First-principles data

Ba2YCr3O7 (space group Pmmm), at 300 K
functional: r2SCAN+U
phonon frequency below which 50% of the heat is carried for a grain size of 100 nm: 108 cm^-1
phonon frequency below which 90% of the heat is carried for a grain size of 100 nm: 363 cm^-1

TiNbZnSn (space group Pmmm)
functional: DFT (r2SCAN)
3d-projected electron count per Ti site in the occupied bands: 3.0
centre of gravity of the occupied Ti 3d states with respect to the Fermi energy: -1.60 eV
4d-projected electron count per Nb site in the occupied bands: 4.7
centre of gravity of the occupied Nb 4d states with respect to the Fermi energy: -2.02 eV
3d-projected electron count per Zn site in the occupied bands: 9.9
centre of gravity of the occupied Zn 3d states with respect to the Fermi energy: -7.61 eV

4H-CSi (space group P63mc), S-vacancy pair (S_{C}–V_{C})
functional: hybrid DFT (HSE06)
remark: S_C–v_C(+4) may not be converged; shallow levels aren't counted
maximum stable charge: 4 e

O66.67Si33.33 glass, Mg at an interstitial site (Mg_{i}), mean over sites
functional: hybrid DFT (HSE06)
remark: this method failed its lab check; a learned potential made the glass; HSE06 spreads holes too much in silica
double donor level (2+/+) above E_v: 4.23 eV
double donor level (2+/+) below E_c: 3.26 eV
donor level (+/0) above E_v: 4.76 eV
donor level (+/0) below E_c: 2.73 eV

tetragonal AtGdO (space group P4/nmm)
functional: r2SCAN+rVV10
O quadrupolar coupling constant C_Q (absolute value): 0.202 MHz
position of the highest-frequency peak in the oxygen NQR spectrum: 0.061 MHz
V_zz(At): -3.23 ×10²¹ V/m²
electric field gradient asymmetry η at the astatine nucleus: 0.00

rhombohedral GeSb2Se4 (space group R3m), at 300 K
functional: r2SCAN+rVV10
force from third-order IFCs as % of that from second-order IFCs at classical thermal displacements: 19
100 × τ_4ph⁻¹/τ_total⁻¹ for heat-carrying modes: 9
coherence contribution to lattice thermal conductivity in percent: 19

monoclinic Ba2CeP4Pa (space group P2/m)
functional: r2SCAN+rVV10
mean atoms-in-molecules (AIM) charge on Ba: 1.31 e
mean atoms-in-molecules (AIM) charge on Ce: 1.70 e
mean atoms-in-molecules (AIM) charge on Pa: 2.01 e
mean atoms-in-molecules (AIM) charge on P: -1.58 e

tetragonal As2Cu2Sr (space group P4/nmm)
functional: DFT (r2SCAN)
distance between the nearest copper and arsenic atoms: 2.45 Å
distance between the nearest strontium and arsenic atoms: 3.25 Å

tetragonal Nb2PtTa3 (space group P4/mmm)
functional: DFT (r2SCAN)
intraband plasma frequency: 5.59 eV
square root of the mean-square Fermi velocity: 5.24 ×10⁵ m/s
interconnect figure of merit ρλ: 9.05 ×10⁻¹⁶ Ω m²
lowest free-carrier plasma energy: 4.39 eV
ω_p,max: 6.10 eV
best-axis ρλ: 7.53 ×10⁻¹⁶ Ω m²

tetragonal Al16Pd3Y4 (space group P4/mmm)
functional: DFT (r2SCAN)
ρ: 4.35 g cm⁻³
E_hull (compound itself excluded from the hull): 23 meV atom⁻¹
atomization energy per atom: 4.35 eV/atom
total DOS at the Fermi energy: 0.19 per eV per atom

tetragonal Al8Ni (space group I4/mmm)
functional: DFT (r2SCAN)
width of the hyperbolic region: 0.00 eV
average imaginary part of the interband relative permittivity (800–2500 nm): 69

tetragonal Bi4Pt (space group I41/a)
functional: r2SCAN+rVV10
reflectance at 450 nm: 62 %
reflectance at 550 nm: 60 %
reflectance at 633 nm: 63 %
reflectance at 650 nm: 64 %

tetragonal Ge2Nb2Ti (space group P4/mbm)
functional: DFT (r2SCAN)
DOS(E_F): 0.27 per eV per atom

β-N4Si3, B-Mg pair (B_{Si}–Mg_{Si})
functional: DFT (r2SCAN)
ΔE relative to the closest pair (lowest found, q = -3, d = 3.89 Å): -0.12 eV

hexagonal IrRhSi2Zn4 (space group P-6m2)
functional: mBEEF
V/N: 14.5 A^3/atom

trigonal PtRh2 (space group P-3m1)
functional: DFT (r2SCAN)
mean atoms-in-molecules (AIM) charge on Rh: 0.08 e
mean atoms-in-molecules (AIM) charge on Pt: -0.16 e

HfB12(110)/Y2O3(110) interface
functional: r2SCAN+rVV10 with HSE06 band edges
remark: this method failed a lab check: a barrier's change between two metals on one substrate
n-SBH: 1.78 eV
p-SBH: 3.90 eV

tetragonal Al3TaTi4 (space group P4/mmm)
functional: DFT (r2SCAN)
mean atoms-in-molecules (AIM) charge on Ti: 0.83 e
mean atoms-in-molecules (AIM) charge on Ta: -1.19 e
mean atoms-in-molecules (AIM) charge on Al: -0.71 e

tetragonal B8La7Pt20 (001) (space group I4/mmm)
functional: DFT (r2SCAN)
electron work function: 1.46 eV

orthorhombic OsSiZr (space group Pnma), electron transport
functional: HSE06 + SOC
Seebeck coefficient at 600 K and a carrier concentration of 1e+18 cm⁻³: 24 μV/K
Seebeck coefficient at 600 K and a carrier concentration of 1e+19 cm⁻³: 8 μV/K
Seebeck coefficient at 600 K and a carrier concentration of 1e+20 cm⁻³: -137 μV/K
Seebeck coefficient at 600 K and a carrier concentration of 1e+21 cm⁻³: -150 μV/K

orthorhombic Au2LaPd (space group Pmmn)
functional: DFT (r2SCAN)
ε_1 at 633 nm: -1.2
imaginary part of the dielectric function at 633 nm: 12

Zr3IrAl3Si2 (space group P-62m)
functional: DFT (r2SCAN)
position of the reflectivity dip: 490 nm
reflectivity at the dip wavelength: 47 %

Sn14Ge28Se58 glass (at.%)
functional: r2SCAN with HSE06's shift
remark: a learned potential made the glass; this method failed a lab check: Tauc gap, between like materials
calculated Tauc bandgap E_g: 1.279 eV

orthorhombic Ag4Ba3Ca4 (space group Immm)
functional: DFT (r2SCAN)
σ_abs/V for a small spherical nanoparticle in water at λ = 400–700 nm: 49 μm²/μm³
σ_abs/V for a small spherical nanoparticle in water at λ = 700–1350 nm: 6.2 μm²/μm³

D022 Ni3Ta (space group I4/mmm), +2.4% biaxial strain in the (100) plane
functional: hybrid DFT (HSE06)
lowest Γ-point phonon frequency excluding acoustic modes (imaginary reported as negative): 150.3 cm^-1

monoclinic Cu3O6ScY2 (space group C2/m)
functional: GW (G₀W₀@r2SCAN)
calculated VBM–CBM gap: 3.55 eV

hexagonal O8Sn3Sr2 (space group P63mc)
functional: DFT (r2SCAN)
remark: signs depend on the cell's orientation
piezoelectric polarisation per unit strain, e15: 0.24 C/m²
piezoelectric polarisation per unit strain, e31: 0.32 C/m²
piezoelectric polarisation per unit strain, e33: -0.18 C/m²

rhombohedral Al10O16Zn (space group R3m), substitutional Mg on the Al site (Mg_{Al}), site 3a at 0 0 0.62, in the growth that favours it most
functional: r2SCAN with HSE06 band edges
remark: further charges may be stable
defect formation energy ΔH_D,q (q = 0, E_F = E_V): 0.91 eV
defect formation energy ΔH_D,q (q = -1, E_F = E_V): 2.20 eV

trigonal COZr6 (space group P-31c)
functional: DFT (r2SCAN)
DOS(E_F): 0.51 per eV per atom

cubic PdSbYb (space group F-43m)
functional: DFT (r2SCAN)
reflectance at 450 nm: 38 %
reflectance at 550 nm: 32 %
reflectance at 633 nm: 28 %
reflectance at 650 nm: 27 %

cubic GaHTi3 (space group Pm-3m)
functional: DFT (r2SCAN)
ΔE_f: -0.45 eV/atom

cubic InPt8Si8Ti7 (space group F-43m)
functional: DFT (r2SCAN)
Wulff-averaged surface energy: 1.65 J/m2
particle flatness (Wulff model): 1
elongation of the equilibrium crystal shape: 1
E_form (5 nm NP): -0.708 eV/atom